First-principles data

At the r²SCAN level, HgPb₃S₃Se [Pmmm] shows a unit-cell volume (Z = 1) of 207.4 Å³.
At the r²SCAN level, Sc₂Co₃Ir [R3̄m] (remark: doubtful: a missing or small moment may come from starting with too little spin, or none) shows a unit-cell volume (hexagonal axes) of 249.9 Å³ and a number of atoms in the cell of 18.
At the PET-OMAD-S (machine-learned potential) level, Cd₄S₂SeTe [Pm] shows a unit-cell volume of 222.3 Å³, a number of formula units Z of 1 and a volume per atom of 27.78 Å³.
At the rigid-ion Morse (force field) level, SrTiO₃ [R3m] (remark: doubtful) shows a unit-cell volume (hexagonal axes) of 181.1 Å³, a number of atoms in the cell of 15 and a volume per atom of 12.07 Å³.
At the r²SCAN level, Nb₂CuZn₂Al [Cmcm] shows a unit-cell volume of 350.6 Å³, a number of atoms in the cell of 24 and a volume per atom of 14.61 Å³.
According to r²SCAN+rVV10, Pt8PdCu2 [C2/m] has a unit-cell volume (Z = 2) of 317.9 Å³.
According to PBEsol, YInF₆ [Fm3̄m] has a unit-cell volume of 608.2 Å³ and a number of atoms in the cell of 32.
According to PBEsol, HfZr5N8 [R-3m] has a unit-cell volume (hexagonal axes, 42 atoms) of 559.5 Å³.
At the PBEsol level, Sr3HfTiO7 [I4mm] shows a unit-cell volume of 328.1 Å³ and a number of formula units Z of 2.
At the PET-OMat-S (machine-learned potential) level, RbCuSe [P6₃/mmc] shows a unit-cell volume (6 atoms) of 159.9 Å³.
At the rev-vdW-DF2 level, WMoSSe₃ [C2/m] shows a unit-cell volume of 478.7 Å³, a number of atoms in the cell of 24 and a volume per atom of 19.94 Å³.
At the r²SCAN level, Pb₂HgS₂Te [Cm] shows a unit-cell volume of 360.3 Å³ and a number of formula units Z of 2.
At the r²SCAN level, Ca₂Au₃Ga [Cm] shows a unit-cell volume of 261.4 Å³ and a number of formula units Z of 2.
At the HSE06 level, ordered Mg₀.₈Zn₀.₂O [C2/c] shows a unit-cell volume (40 atoms) of 374.8 Å³.
According to PET-MAD-S 1.6 (machine-learned potential), Ga₂Al₃NP₄ [R3m] has a unit-cell volume (hexagonal axes, 30 atoms) of 547.3 Å³.
According to r²SCAN, chalcopyrite BeSnAs₂ has a unit-cell volume of 356.0 Å³ and a number of formula units Z of 4.